| crystal | functional | conduction band offset E_c(top layer) − E_c(bottom layer) [eV] |
|---|---|---|
| PtSTe on PdS2 | r2SCAN+rVV10 with HSE06 band edges | 0.201 |
| WSSe/MoTe₂ vdW heterojunction | r2SCAN+rVV10 with HSE06 band edges | 0.376 |
| In2Se3-up on MgPSe3 | r2SCAN+rVV10 with HSE06 band edges | -1.80 |